First-principles data

| Crystal | Space group | Method | Edge ratio ν_high/ν_low of the lowest-lying vibrational band gap predicted by an ML potential (1 for a gapless spectrum) | Vibrational zero-point energy calculated with a machine learning force field [meV per atom] | Harmonic lattice entropy at 298 K from ML force field phonons [J/(mol K)] | expt. |
|---|---|---|---|---|---|---|
| MoWO₅ | P1̄ | PET-OMat, harmonic, on a structure that the potential relaxed and DFT didn't | 1 | 69.3 | 128.1 | - |
| CuSnP | P-3m1 | PET-MAD, harmonic, on a structure that the potential relaxed and DFT didn't | 1 | 28.2 | 113.1 | - |
| alpha-CdSO4 | Pmn21 | a learned potential, harmonic, on a structure that the potential relaxed and DFT didn't | 1.09 | 89.9 | 120.6 | standard entropy = 123 J/(mol K) (orthorhombic, 298 K) |
| Hf5B2CTe2 | R-3m | a learned potential, harmonic, on a structure that the potential relaxed and DFT didn't | 2.22 | 47.1 | 281 | - |